Computed values

| Compound | Symmetry | Theory | Remark | Result |
|---|---|---|---|---|
| ErMg(100) grown on cubic GeTe(100) | - | r2SCAN+rVV10 | this method failed a lab check: work of separation | work of separation 2.94 J/m^2 |
| C20H22F4O6S2 | C2 | r2SCAN+rVV10 | - | formation enthalpy -0.41 eV atom⁻¹ |